First-principles data

Crystal & Space group & Theory & Result \\
\hline
Sr3Au4Zn2In2 & P-3m1 & DFT (r2SCAN) & states at Fermi level with spin-orbit coupling 0.51 per eV per atom \\
Ca2Ni4RhAs3 & P-4m2 & DFT (r2SCAN) & mean Bader charge (Ca) 1.40 e; mean Bader charge (Ni) -0.10 e; mean Bader charge (Rh) -0.48 e; mean Bader charge (As) -0.64 e \\